Calculated properties

[DFT (r2SCAN)] Ni3Ga2 (R-3m, no. 166): ΔE_hull = 78 meV/atom, atomization energy per atom = 4.22 eV/atom, density of states at the Fermi energy = 0.36 per eV per atom, Sommerfeld constant without mass enhancement = 4.20 mJ/(mol K²), ρ_calc = 8.98 g/cm³
[DFT (r2SCAN)] SrMg3Pt2 (C2/m, no. 12): ΔE_hull = 41 meV/atom, atomization energy per atom = 3.78 eV/atom, density of states at the Fermi energy = 0.32 per eV per atom, Sommerfeld constant without mass enhancement = 4.56 mJ/(mol K²), ρ_calc = 6.86 g/cm³, E_form (SOC) = -0.700 eV/atom
[DFT (r2SCAN)] Sr3IrGe3 (Cmcm, no. 63): ΔE_hull = 90 meV/atom, atomization energy per atom = 4.07 eV/atom, density of states at the Fermi energy = 0.45 per eV per atom, Sommerfeld constant without mass enhancement = 7.49 mJ/(mol K²), ρ_calc = 6.43 g/cm³, E_form (SOC) = -0.617 eV/atom
[DFT (r2SCAN)] La2Mg16Sn (R3m, no. 160): ΔE_hull = 31 meV/atom, atomization energy per atom = 2.15 eV/atom, density of states at the Fermi energy = 0.31 per eV per atom, Sommerfeld constant without mass enhancement = 14.1 mJ/(mol K²), ρ_calc = 2.79 g/cm³, E_form (SOC) = -0.128 eV/atom